Calculated properties

compound  space group  functional  result
PdFeKO$_{4}$  No. 10  r2SCAN+U shifted to the HSE06 gap  calculated E$_{onset}$ − E$_{g}$ 0.53 eV; threshold energy for direct absorption of 10 per micrometer 3.72 eV; 589 nm absorption coefficient due to k-conserving transitions 0.00 per μm; η$_{max}$ of an ideal 0.5 μm thick solar cell (direct transitions only) 3.1 %
Li3MnO4  Pmn21  r2SCAN+U and HSE06  square of the largest thickness-shear coupling factor k 10.9 %; largest thin-film piezoelectric coefficient e$_{31}$,f 0.75 C/m²; max. energy harvesting FoM 7.9 GPa